r²SCAN gives NbIrSi (Pnma) an average phonon frequency ⟨ω⟩ of 234 cm⁻¹, a Debye temperature ΘD based on the mean phonon frequency ⟨ω⟩ of 448 K, a largest phonon band gap of 132 cm⁻¹, a zero-point vibrational energy of 43.4 meV atom⁻¹ and a constant-volume specific heat capacity at 298 K of 0.211 kJ/(kg K).
r2SCAN+U+rVV10 gives titanium trichloride (TiCl3) (C2/c) a titanium phonon band centre of 230 cm⁻¹ and a chlorine phonon band centre of 187 cm⁻¹.
r²SCAN gives LaB2C2 (P4/mbm) a lanthanum phonon band centre of 125 cm⁻¹, a boron phonon band centre of 698 cm⁻¹ and a carbon phonon band centre of 672 cm⁻¹.
r²SCAN gives Mg7Ba6F26 (Immm) a barium phonon band centre of 100 cm⁻¹, a magnesium phonon band centre of 359 cm⁻¹ and a fluorine phonon band centre of 271 cm⁻¹.
r2SCAN+rVV10 gives C4H8Cl2NpO3 (C2/c) a neptunium phonon band centre of 132 cm⁻¹, a hydrogen phonon band centre of 1695 cm⁻¹, a carbon phonon band centre of 801 cm⁻¹, an oxygen phonon band centre of 472 cm⁻¹ and a chlorine phonon band centre of 161 cm⁻¹.
r²SCAN gives L12 scandium trialuminide a scandium phonon band centre of 244 cm⁻¹ and an aluminum phonon band centre of 251 cm⁻¹.
r²SCAN predicts that CuWO4 (P-1) has a copper phonon band centre of 208 cm⁻¹, a tungsten phonon band centre of 196 cm⁻¹ and an oxygen phonon band centre of 476 cm⁻¹.
r²SCAN predicts that ordered Sc0.125Ga0.875N (Cm) has a scandium phonon band centre of 312 cm⁻¹, a gallium phonon band centre of 236 cm⁻¹ and a nitrogen phonon band centre of 578 cm⁻¹.
r²SCAN predicts that CdMg2O3 (P-3m1) has a magnesium phonon band centre of 320 cm⁻¹, a cadmium phonon band centre of 143 cm⁻¹ and an oxygen phonon band centre of 401 cm⁻¹.
r²SCAN gives Dy3GaO6 (Cmc21) a dysprosium phonon band centre of 144 cm⁻¹, a gallium phonon band centre of 253 cm⁻¹ and an oxygen phonon band centre of 432 cm⁻¹.
r²SCAN predicts that CaUO4 (R-3m) has a calcium phonon band centre of 215 cm⁻¹, a uranium phonon band centre of 159 cm⁻¹ and an oxygen phonon band centre of 415 cm⁻¹.
r²SCAN predicts that Ga2GeO4 (Ama2) has a gallium phonon band centre of 248 cm⁻¹, a germanium phonon band centre of 183 cm⁻¹ and an oxygen phonon band centre of 453 cm⁻¹.
r2SCAN+U gives sodium iron trifluoride (NaFeF3) (Cmcm) a sodium phonon band centre of 178 cm⁻¹, an iron phonon band centre of 217 cm⁻¹ and a fluorine phonon band centre of 264 cm⁻¹.
r²SCAN gives MgAgPO4 (I-4) a silver phonon band centre of 77 cm⁻¹, a magnesium phonon band centre of 353 cm⁻¹, a phosphorus phonon band centre of 632 cm⁻¹ and an oxygen phonon band centre of 501 cm⁻¹.
r²SCAN gives Sm3CuSiS7 (P63) a samarium phonon band centre of 106 cm⁻¹, a copper phonon band centre of 146 cm⁻¹, a silicon phonon band centre of 397 cm⁻¹ and a sulfur phonon band centre of 253 cm⁻¹.
r²SCAN gives MnZn2Se3 (Cc) a zinc phonon band centre of 143 cm⁻¹, a manganese phonon band centre of 165 cm⁻¹ and a selenium phonon band centre of 154 cm⁻¹.
r2SCAN+U predicts that VSrO3 (P-1) has a strontium phonon band centre of 123 cm⁻¹, a vanadium phonon band centre of 349 cm⁻¹ and an oxygen phonon band centre of 419 cm⁻¹.
r²SCAN gives RuRhSrO6 (P312) a strontium phonon band centre of 115 cm⁻¹, a rhodium phonon band centre of 254 cm⁻¹, a ruthenium phonon band centre of 252 cm⁻¹ and an oxygen phonon band centre of 427 cm⁻¹.
r²SCAN predicts that SnZrSr2O6 (P21/c) has a strontium phonon band centre of 129 cm⁻¹, a zirconium phonon band centre of 240 cm⁻¹, a tin phonon band centre of 223 cm⁻¹ and an oxygen phonon band centre of 396 cm⁻¹.
r²SCAN gives monoclinic zirconia a zirconium phonon band centre of 233 cm⁻¹ and an oxygen phonon band centre of 446 cm⁻¹.
r²SCAN gives ordered BeTe0.6Se0.4 (I-4m2) a beryllium phonon band centre of 451 cm⁻¹, a tellurium phonon band centre of 124 cm⁻¹ and a selenium phonon band centre of 158 cm⁻¹.
r²SCAN gives alpha-hafnium oxide phosphate (C2/m) a hafnium phonon band centre of 165 cm⁻¹, a phosphorus phonon band centre of 659 cm⁻¹ and an oxygen phonon band centre of 514 cm⁻¹.
r2SCAN+U gives VSiF6 (R-3) a vanadium phonon band centre of 258 cm⁻¹, a silicon phonon band centre of 568 cm⁻¹ and a fluorine phonon band centre of 370 cm⁻¹.
r²SCAN predicts that lithium trititanate (Li2Ti3O7) (P21/m) has a lithium phonon band centre of 362 cm⁻¹, a titanium phonon band centre of 327 cm⁻¹ and an oxygen phonon band centre of 440 cm⁻¹.
r²SCAN predicts that BaSrF4 (I41/amd) has a barium phonon band centre of 114 cm⁻¹, a strontium phonon band centre of 140 cm⁻¹ and a fluorine phonon band centre of 232 cm⁻¹.
r2SCAN+rVV10 predicts that ordered W0.5Mo0.5Se2 (P-6m2) has a tungsten phonon band centre of 167 cm⁻¹, a molybdenum phonon band centre of 234 cm⁻¹ and a selenium phonon band centre of 196 cm⁻¹.
r²SCAN predicts that C49 zirconium disilicide has a zirconium phonon band centre of 194 cm⁻¹ and a silicon phonon band centre of 289 cm⁻¹.
r²SCAN gives SrAgScSe3 (P21/m) a silver phonon band centre of 93 cm⁻¹, a strontium phonon band centre of 101 cm⁻¹, a scandium phonon band centre of 184 cm⁻¹ and a selenium phonon band centre of 133 cm⁻¹.
r²SCAN gives ordered MgSn0.5Ge0.5P2 (I-4) a magnesium phonon band centre of 247 cm⁻¹, a tin phonon band centre of 136 cm⁻¹, a germanium phonon band centre of 191 cm⁻¹ and a phosphorus phonon band centre of 281 cm⁻¹.
r²SCAN gives gadolinium aluminate perovskite a gadolinium phonon band centre of 135 cm⁻¹, an aluminum phonon band centre of 430 cm⁻¹ and an oxygen phonon band centre of 461 cm⁻¹.
r2SCAN+rVV10 predicts that BaSrAs2 (P-62m) has a barium phonon band centre of 90 cm⁻¹, a strontium phonon band centre of 113 cm⁻¹ and an arsenic phonon band centre of 129 cm⁻¹.
r²SCAN predicts that GaOF (P41212) has a gallium phonon band centre of 247 cm⁻¹, an oxygen phonon band centre of 518 cm⁻¹ and a fluorine phonon band centre of 308 cm⁻¹.